Computed values

We ran r2SCAN on Zn3In2O6 [P1] and found that its electron DOS mass m_de is 0.20 mₑ, its effective conduction band density of states (300 K) is 2.2e+18 per cm³, its energy offset of the second conduction band from the first is 1.35 eV, its m_h* is 2.2 mₑ, its valence band DOS mass is 3.9 mₑ and its N_v at 300 K is 1.9e+20 per cm³.

When Bi3Zn2Ta3O14 [R-3m] is calculated with r2SCAN, the electron DOS mass m_de is 0.54 mₑ, the effective conduction band density of states (300 K) is 9.8e+18 per cm³, the energy offset of the second conduction band from the first is 0.25 eV, the m_h* is 2.8 mₑ, the valence band DOS mass is 6.9 mₑ and the N_v at 300 K is 4.6e+20 per cm³.

When NbSbO4 [P-1] is calculated with r2SCAN, the electron DOS mass m_de is 6.8 mₑ, the effective conduction band density of states (300 K) is 4.4e+20 per cm³, the energy offset of the second conduction band from the first is 0.01 eV, the m_h* is 1.8 mₑ, the valence band DOS mass is 2.0 mₑ and the N_v at 300 K is 7e+19 per cm³.

When PbThI6 [P-31c] is calculated with r²SCAN+rVV10, the electron DOS mass m_de is 2.1 mₑ, the effective conduction band density of states (300 K) is 7.8e+19 per cm³, the energy offset of the second conduction band from the first is 0.11 eV, the m_h* is 0.67 mₑ, the valence band DOS mass is 0.60 mₑ and the N_v at 300 K is 1.2e+19 per cm³.

When C5H6OS [P21/c] is calculated with r²SCAN+rVV10, the electron DOS mass m_de is 4.2 mₑ, the effective conduction band density of states (300 K) is 2.2e+20 per cm³, the energy offset of the second conduction band from the first is 0.00 eV, the m_h* is 14 mₑ, the valence band DOS mass is 11 mₑ and the N_v at 300 K is 9.6e+20 per cm³.

When Li3NdY2Se6 [C2/m] is calculated with r2SCAN, the electron DOS mass m_de is 1.2 mₑ, the effective conduction band density of states (300 K) is 3.2e+19 per cm³, the energy offset of the second conduction band from the first is 0.42 eV, the m_h* is 0.77 mₑ, the valence band DOS mass is 1.9 mₑ and the N_v at 300 K is 6.4e+19 per cm³.

When Rb2LiAsO4 [Cmc21] is calculated with r2SCAN, the electron DOS mass m_de is 0.47 mₑ, the effective conduction band density of states (300 K) is 8e+18 per cm³, the energy offset of the second conduction band from the first is 1.74 eV, the m_h* is 5.2 mₑ, the valence band DOS mass is 6.4 mₑ and the N_v at 300 K is 4e+20 per cm³.

When La3Mg2Sb3O14 [R-3m] is calculated with r2SCAN, the electron DOS mass m_de is 0.43 mₑ, the effective conduction band density of states (300 K) is 7.1e+18 per cm³, the energy offset of the second conduction band from the first is 1.47 eV, the m_h* is 3.6 mₑ, the valence band DOS mass is 9.2 mₑ and the N_v at 300 K is 7e+20 per cm³.

We ran r2SCAN on Hf2CoRhBi2 [Pm] and found that its electron DOS mass m_de is 1.5 mₑ, its effective conduction band density of states (300 K) is 4.7e+19 per cm³, its energy offset of the second conduction band from the first is 0.02 eV, its m_h* is 0.61 mₑ, its valence band DOS mass is 0.96 mₑ and its N_v at 300 K is 2.4e+19 per cm³.

When PbAs2O6 [P63/mcm] is calculated with r2SCAN, the electron DOS mass m_de is 0.38 mₑ, the effective conduction band density of states (300 K) is 5.9e+18 per cm³, the energy offset of the second conduction band from the first is 0.98 eV, the m_h* is 0.70 mₑ, the valence band DOS mass is 1.2 mₑ and the N_v at 300 K is 3.1e+19 per cm³.

We ran r2SCAN on SmTbN2 [R-3m] and found that its electron DOS mass m_de is 0.48 mₑ, its effective conduction band density of states (300 K) is 8.4e+18 per cm³, its m_h* is 0.46 mₑ, its valence band DOS mass is 1.1 mₑ, its N_v at 300 K is 2.9e+19 per cm³ and its energy separation ΔE to the next valence band is 0.00 eV.

When C10H14B2CdCl4N2O4 [P-1] is calculated with r²SCAN+rVV10, the electron DOS mass m_de is 12 mₑ, the effective conduction band density of states (300 K) is 1.1e+21 per cm³, the energy offset of the second conduction band from the first is 0.00 eV, the m_h* is 19 mₑ, the valence band DOS mass is 12 mₑ and the N_v at 300 K is 1e+21 per cm³.

We ran r²SCAN+rVV10 on KYMnSe3 [Cmcm] and found that its electron DOS mass m_de is 4.9 mₑ, its effective conduction band density of states (300 K) is 2.7e+20 per cm³, its energy distance to the next-lowest conduction band with the same spin orientation is 0.01 eV, its m_h* is 2.2 mₑ, its valence band DOS mass is 4.6 mₑ and its N_v at 300 K is 2.5e+20 per cm³.

When Ba2ZnIrO6 [Fm-3m] is calculated with r2SCAN, the electron DOS mass m_de is 1.8 mₑ, the effective conduction band density of states (300 K) is 6e+19 per cm³, the energy distance to the next-lowest conduction band with the same spin orientation is 0.31 eV, the m_h* is 2.6 mₑ, the valence band DOS mass is 3.2 mₑ and the N_v at 300 K is 1.4e+20 per cm³.

We ran r²SCAN+rVV10 on C10H16N4Se3 [P21] and found that its electron DOS mass m_de is 3.4 mₑ, its effective conduction band density of states (300 K) is 1.6e+20 per cm³, its energy offset of the second conduction band from the first is 0.00 eV, its m_h* is 6.8 mₑ, its valence band DOS mass is 6.1 mₑ and its N_v at 300 K is 3.8e+20 per cm³.

We ran r²SCAN+rVV10 on Cu2GaCl6 [P-1] and found that its electron DOS mass m_de is 7.0 mₑ, its effective conduction band density of states (300 K) is 4.7e+20 per cm³, its energy distance to the next-lowest conduction band with the same spin orientation is 2.66 eV, its m_h* is 3.3 mₑ, its valence band DOS mass is 3.8 mₑ and its N_v at 300 K is 1.9e+20 per cm³.

We ran r2SCAN on Na2Al2ZrS6 [C2/m] and found that its electron DOS mass m_de is 5.4 mₑ, its effective conduction band density of states (300 K) is 3.2e+20 per cm³, its energy offset of the second conduction band from the first is 0.13 eV, its m_h* is 0.78 mₑ, its valence band DOS mass is 1.7 mₑ and its N_v at 300 K is 5.5e+19 per cm³.

When Li2BaHfS4 [I-42m] is calculated with r2SCAN, the electron DOS mass m_de is 2.2 mₑ, the effective conduction band density of states (300 K) is 7.9e+19 per cm³, the energy offset of the second conduction band from the first is 0.31 eV, the m_h* is 1.2 mₑ, the valence band DOS mass is 1.1 mₑ and the N_v at 300 K is 3e+19 per cm³.

We ran r²SCAN+rVV10 on C7H4FO5PZn2 [P21/c] and found that its electron DOS mass m_de is 13 mₑ, its effective conduction band density of states (300 K) is 1.1e+21 per cm³, its energy offset of the second conduction band from the first is 0.00 eV, its m_h* is 5.3 mₑ, its valence band DOS mass is 6.5 mₑ and its N_v at 300 K is 4.1e+20 per cm³.

We ran r2SCAN on Cu2O [Fd-3m] and found that its electron DOS mass m_de is 1.1 mₑ, its effective conduction band density of states (300 K) is 2.7e+19 per cm³, its energy offset of the second conduction band from the first is 3.16 eV, its m_h* is 1.7 mₑ, its valence band DOS mass is 3.3 mₑ and its N_v at 300 K is 1.5e+20 per cm³. As measured, Cu2O (phase not stated) has a hole mass of 0.69 m_e (Γ7+ valence band).

We ran r²SCAN+U on barysilite (Pb8MnSi6O21) and found that its electron DOS mass m_de is 1.5 mₑ, its effective conduction band density of states (300 K) is 4.6e+19 per cm³, its energy distance to the next-lowest conduction band with the same spin orientation is 0.12 eV, its separation between the spin-up and spin-down conduction band minima is 0.01 eV, its m_h* is 13 mₑ and its valence band DOS mass is 8.1 mₑ.

When Ga2TiF6 [P-3m1] is calculated with r²SCAN+U+rVV10, the electron DOS mass m_de is 15 mₑ, the effective conduction band density of states (300 K) is 1.5e+21 per cm³, the energy offset of the second conduction band from the first is 0.00 eV, the m_h* is 0.38 mₑ, the valence band DOS mass is 0.61 mₑ and the N_v at 300 K is 1.2e+19 per cm³.

We ran r2SCAN on alpha-AgNpO2(SeO3) and found that its electron DOS mass m_de is 22 mₑ, its effective conduction band density of states (300 K) is 2.6e+21 per cm³, its energy distance to the next-lowest conduction band with the same spin orientation is 0.00 eV, its m_h* is 45 mₑ, its valence band DOS mass is 22 mₑ and its N_v at 300 K is 2.6e+21 per cm³.

We ran r2SCAN on Ta3O7F [Cmmm] and found that its electron DOS mass m_de is 1.2 mₑ, its effective conduction band density of states (300 K) is 3.4e+19 per cm³, its energy offset of the second conduction band from the first is 0.21 eV, its m_h* is 2.3 mₑ, its valence band DOS mass is 4.0 mₑ and its N_v at 300 K is 2e+20 per cm³.